[r2SCAN+U] Ruddlesden-Popper Sr3Cr2O7 [I4/mmm]: shear modulus = 82 GPa, Young's modulus E = 207 GPa
[r2SCAN+U] Fe2Ti2O7 [C2/m, No. 12]: shear modulus = 82 GPa, Young's modulus E = 217 GPa
[r²SCAN] Cu2ScAlO4 [P-3m1, No. 164]: shear modulus = 60.2 GPa, Young's modulus E = 161 GPa, Poisson's ratio (μ) = 0.34, density = 4.83 g/cm3, bulk modulus B = 154 GPa, elastic anisotropy (universal index) = 2.6
[r²SCAN] infinite-layer CaCuO2: shear modulus = 75 GPa, Young's modulus E = 190 GPa
[r2SCAN+U] Fe4Ti2O9 [P1, No. 1]: shear modulus = 63 GPa, Young's modulus E = 170 GPa
[r²SCAN] Yb2Pb [P6_3/mmc, No. 194]: shear modulus = 25.9 GPa, Young's modulus E = 64.2 GPa, Poisson's ratio (μ) = 0.24, density = 10.5 g/cm3, bulk modulus B = 40.5 GPa, elastic anisotropy (universal index) = 0.32
[r2SCAN+U] Pb5Ti5O14 [P1]: shear modulus = 32.6 GPa, Young's modulus E = 82.5 GPa, Poisson's ratio (μ) = 0.27, density = 7.41 g/cm3, bulk modulus B = 24.1 GPa, elastic anisotropy (universal index) = 11
[r²SCAN] Ti4MnIr3 [I4/mmm, No. 139]: shear modulus = 70.3 GPa, Young's modulus E = 191 GPa, Poisson's ratio (μ) = 0.36, density = 11.8 g/cm3, bulk modulus B = 221 GPa, elastic anisotropy (universal index) = 1.8
[r²SCAN] ThAuAl2 [Cmcm, No. 63]: shear modulus = 56 GPa, Young's modulus E = 145 GPa
[r²SCAN] NiRu3 [P6_3/mmc, No. 194]: shear modulus = 136 GPa, Young's modulus E = 355 GPa
[r²SCAN] Ti4VC5 [I4/m]: shear modulus = 203 GPa, Young's modulus E = 489 GPa
[r²SCAN] Ti3Ta2N4 [P-3m1]: shear modulus = 156.6 GPa, Young's modulus E = 399 GPa
[r²SCAN] HfPtSi [Pnma, No. 62]: shear modulus = 110 GPa, Young's modulus E = 281 GPa
[r²SCAN] AgMnCr4Se8 [F-43m, No. 216]: shear modulus = 21.2 GPa, Young's modulus E = 58.0 GPa, Poisson's ratio (μ) = 0.37, density = 5.49 g/cm3, bulk modulus B = 72.9 GPa, elastic anisotropy (universal index) = 0.12
[r²SCAN] Hf6CuAs2 [P-62m, No. 189]: shear modulus = 78.4 GPa, Young's modulus E = 199 GPa, Poisson's ratio (μ) = 0.27, density = 12.5 g/cm3, bulk modulus B = 141 GPa, elastic anisotropy (universal index) = 0.32
[r²SCAN] NbPtGe [Pnma, No. 62]: shear modulus = 57.1 GPa, Young's modulus E = 157 GPa, Poisson's ratio (μ) = 0.37, density = 12.5 g/cm3, bulk modulus B = 203 GPa, elastic anisotropy (universal index) = 0.48
[r²SCAN] Ca2Mn2N3 [C2/m, No. 12]: shear modulus = 63.9 GPa, Young's modulus E = 160 GPa, Poisson's ratio (μ) = 0.25, density = 4.14 g/cm3, bulk modulus B = 108 GPa, elastic anisotropy (universal index) = 0.38
[r²SCAN] Ba2MgTe3O12 [R-3m]: shear modulus = 51.3 GPa, Young's modulus E = 128 GPa, Poisson's ratio (μ) = 0.25, density = 5.53 g/cm3, bulk modulus B = 84.2 GPa, elastic anisotropy (universal index) = 1.4
[r²SCAN] YScPdGa [Amm2, No. 38]: shear modulus = 24.4 GPa, Young's modulus E = 66.6 GPa, Poisson's ratio (μ) = 0.36, density = 6.08 g/cm3, bulk modulus B = 81.0 GPa, elastic anisotropy (universal index) = 9.8
[r2SCAN+U] Ni2O(SO4) [I41/amd]: shear modulus = 64.6 GPa, Young's modulus E = 168 GPa, Poisson's ratio (μ) = 0.30, density = 4.36 g/cm3, bulk modulus B = 141 GPa, elastic anisotropy (universal index) = 0.11
[r²SCAN] Y3Co4Al4 [I-43m]: shear modulus = 40.4 GPa, Young's modulus E = 104 GPa, Poisson's ratio (μ) = 0.29, density = 5.25 g/cm3, bulk modulus B = 81.7 GPa, elastic anisotropy (universal index) = 0.02
[r²SCAN] DyMg2Rh3 [I4/mmm, No. 139]: shear modulus = 56 GPa, Young's modulus E = 145 GPa
[r²SCAN] Sc4In5Ga2 [P2/m]: shear modulus = 37.4 GPa, Young's modulus E = 95.9 GPa, Poisson's ratio (μ) = 0.28, density = 6.31 g/cm3, bulk modulus B = 72.5 GPa, elastic anisotropy (universal index) = 2.0
[r²SCAN] Tb12P3Se10 [P-1, No. 2]: shear modulus = 48 GPa, Young's modulus E = 120 GPa